DFT results

Within DFT-r2SCAN, U5CN3 (P3m1) is found to have a density of 15.08 g/cm³, an E_coh per atom of 6.54 eV per atom and a total density of states (TDOS) at E_F of 0.95 per eV per atom.
Within DFT-PBEsol, zinc-blende GaSb is found to have a bulk modulus of 51 GPa. In experiments on GaSb (F-43m), the bulk modulus is 56.3 GPa (zincblende).
Within HSE06+D3, trigonal Cu3Ge4Te2I7 (P3m1, No. 156) is found to have a computed min. direct gap of 0.92 eV, a density of 5.87 g/cm³ and a ΔE vs. competing phases of 40 meV/atom.
Within vdW-DF3-opt2, orthorhombic NbW2MoS8 (Pmm2, No. 25) is found to have an E_form of -0.98 eV per atom.